First-principles data

* SrAuSn$_2$ in No. 11: DFT (r2SCAN) modulus of elasticity in shear 24.2 GPa, Young's modulus of elasticity 63.4 GPa, Poisson's ratio 0.31, ρ 7.88 g/cc, bulk modulus under hydrostatic loading 53.3 GPa, elastic anisotropy index Aᵁ 0.53